Simulation summary

With HSE06 hybrid DFT, we obtain for NpO2(SeO3) (P21/m) a calculated least direct gap of 3.42 eV. With r2SCAN meta-GGA, we obtain for InAl3P2SbAs (Cm) a mean electron effective mass of 0.17 electron masses. With r2SCAN meta-GGA, we obtain for YSc4Mg5 (P4/mmm) a log moment slope with log volume of 0.33 and a hydrostatic bulk modulus of 49.7 GPa. With DFT (PBEsol), we obtain for Ga2AlNP2 (P3m1) (+3% biaxial strain in the (0001) plane) a lowest optical phonon at the zone centre (negative if imaginary) of 72.91 cm⁻¹. With HSE06+D3, of the electrons alone, at long wavelengths, we obtain for ordered Hg0.5Cd0.5Te (R3m) a birefringence of 0.058 and a refractive index of 3.026. Calculations on Tl2MoF6 (P-3m1) with r2SCAN with spin–orbit coupling yield a spin magnetisation of 0.16 T. With r2SCAN meta-GGA, we obtain for Gd2SbO2 (I4/mmm) a shear modulus of 36 GPa and a Young's modulus of 94 GPa. Calculations on Ba2AuGeSi2 (Fmmm) with r2SCAN meta-GGA yield a plasma frequency of 1.24 eV, a rms Fermi velocity of 3.32 ×10⁵ m/s, a resistivity times mean free path of 114 ×10⁻¹⁶ Ω m², a lowest plasma frequency of 0.93 eV, a highest plasma frequency of 1.60 eV and a resistivity times mean free path along best axis of 77.1 ×10⁻¹⁶ Ω m². Calculations on BaSr3Zr4O12 (P-42m) with HSE06 hybrid DFT yield a formation energy of -3.46 eV per atom. With r2SCAN meta-GGA, we obtain for Ni2TiGe (P63/mmc) a resistivity times mean free path along worst axis of 22.3 ×10⁻¹⁶ Ω m². Calculations on Ag4GeP10 (R3m) (at 600 K) with r2SCAN meta-GGA yield a frequency below which heat is carried (50%) of 34 cm-1 and a frequency below which heat is carried (90%) of 131 cm-1. With r2SCAN meta-GGA, we obtain for ScMg2Zn6 (P6/mmm) a states at the Fermi level per eV per atom of its element (Sc 3d) of 1.55 and a states at the Fermi level per eV per atom of its element (Zn 3d) of 0.011.